DFT results

Calculations on HfTiO4 [P212121] with r²SCAN, of the electrons alone, at long wavelengths yield a birefringence of 0.043 and a refractive index of 2.285. Experiment gives HfTiO4 (orthorhombic, Pbcn) a refractive index of 2.08 (film, at 550 nm, as deposited, XPS Hf:Ti 0.48:0.52).
With HSE06, of the electrons alone, at long wavelengths, we obtain for CdAlSbTe [Pmn21] a birefringence of 0.034 and a refractive index of 2.924.
Calculations on tetragonal SiS2 with B3LYP, of the electrons alone, at long wavelengths yield a birefringence of 0.022 and a refractive index of 2.106.
Calculations on Y3AlO6 [Cmc21] with HSE06, of the electrons alone, at long wavelengths yield a birefringence of 0.019 and a refractive index of 1.876.